| crystal | symmetry | case | functional | remark | result |
|---|---|---|---|---|---|
| rhombohedral BaSnF6 | #148 | Sn-site Ni (Ni_Sn) | DD-RSH-CAM | - | transition level above valence band (+1/0) 2.84 eV; transition level below conduction band (+1/0) 8.96 eV; transition level above valence band (0/-1) 4.25 eV; transition level below conduction band (0/-1) 7.55 eV; transition level above valence band (-1/-2) 5.99 eV; transition level below conduction band (-1/-2) 5.80 eV |
| cubic Ga3AlP4 | #215 | P-on-Al antisite defect (P_Al) | HSE06 | - | transition level above valence band (+2/+1) 1.31 eV; transition level below conduction band (+2/+1) 0.98 eV; transition level above valence band (+1/0) 1.36 eV; transition level below conduction band (+1/0) 0.93 eV; transition level above valence band (0/-1) 2.23 eV; transition level below conduction band (0/-1) 0.06 eV |
| LiSbF6 | R-3 | S on F's site | HSE06 | further charges may be stable | transition level above valence band (+3/+2) 2.31 eV; transition level below conduction band (+3/+2) 5.45 eV; transition level above valence band (+2/+1) 2.84 eV; transition level below conduction band (+2/+1) 4.92 eV; transition level above valence band (+1/0) 3.54 eV; transition level below conduction band (+1/0) 4.22 eV |
| Ba3Sr4O7 | Immm | O vacancy, site 4j at 0.5 0 0.07 | r2SCAN with HSE06 band edges | further charges may be stable | transition level above valence band (+2/+1) 2.31 eV; transition level below conduction band (+2/+1) 1.54 eV; transition level above valence band (+1/0) 3.75 eV; transition level below conduction band (+1/0) 0.11 eV |
| alpha-quartz GeO2 | - | Hf-H pair (Hf_Ge–H_i) | HSE06 | the host may rearrange around Hf_Ge–H_i(-1) | transition level above valence band (+1/-1) 4.62 eV; transition level below conduction band (+1/-1) 0.84 eV |
| rhombohedral ZnTiF6 | #148 | Ti-site Ta (Ta_Ti) | r2SCAN with HSE06 band edges | further charges may be stable; Its formation energy is below zero at every Fermi level, so either the crystal takes up this defect in bulk, or a competing phase that would limit it isn't listed | transition level above valence band (+1/0) 4.91 eV; transition level below conduction band (+1/0) 1.63 eV |
| monoclinic AgSnO(AsO4) | #15 | Sn-on-Ag antisite defect (Sn_Ag) | r2SCAN with HSE06 band edges | further charges may be stable | transition level above valence band (+1/0) 2.25 eV; transition level below conduction band (+1/0) 0.04 eV |
| BaMgBiF | P4/nmm | Bi on F's site | HSE06 | further charges may be stable | transition level above valence band (+2/0) 0.47 eV; transition level below conduction band (+2/0) 1.03 eV; transition level above valence band (0/-1) 1.21 eV; transition level below conduction band (0/-1) 0.29 eV |
| α-Bi2O2(SeO3) | #39 | O-site S (S_O), Wyckoff position 8d at (0.42, 0.15, 0.17) | HSE06 | - | transition level above valence band (0/-2) 2.89 eV; transition level below conduction band (0/-2) 1.17 eV |
| orthorhombic K3Na2SnP3 | #64 | Sn-site Al (Al_Sn) | r2SCAN+rVV10 with HSE06 band edges | further charges may be stable | transition level above valence band (0/-1) 0.82 eV; transition level below conduction band (0/-1) 1.00 eV |
| tetragonal Al2AsP | #115 | Al-site Si (Si_Al) | r2SCAN with HSE06 band edges | - | transition level above valence band (+1/0) 1.88 eV; transition level below conduction band (+1/0) 0.04 eV |
| Cu3AsS4 | Pmn21 | interstitial Cu | r2SCAN with HSE06 band edges | - | transition level above valence band (+1/0) 0.67 eV; transition level below conduction band (+1/0) 0.27 eV; transition level above valence band (0/-1) 0.76 eV; transition level below conduction band (0/-1) 0.18 eV |
| tetragonal HgCd3Te4 | #121 | missing Te atom (V_Te) | r2SCAN+rVV10 with HSE06 band edges | further charges may be stable | transition level above valence band (+2/0) 0.48 eV; transition level below conduction band (+2/0) 0.67 eV |
| tetragonal CuIn3P2Te2 | #115 | In-site Sn (Sn_In), crystallographic site 1d, (x, y, z) = (0, 0, 0.5) | r2SCAN+rVV10 with HSE06 band edges | - | transition level above valence band (+1/0) 0.80 eV; transition level below conduction band (+1/0) 0.01 eV |
| trigonal K2TeO3 | #147 | missing K atom (V_K), site multiplicity 1, Wyckoff letter b, coordinates 0, 0, 0.5 | r2SCAN with HSE06 band edges | further charges may be stable | transition level above valence band (0/-1) 1.47 eV; transition level below conduction band (0/-1) 3.29 eV |
| monoclinic Zn2Ge2As3P | #5 | H interstitial defect (H_i) | r2SCAN with HSE06 band edges | - | transition level above valence band (+1/-1) 0.90 eV; transition level below conduction band (+1/-1) 0.45 eV |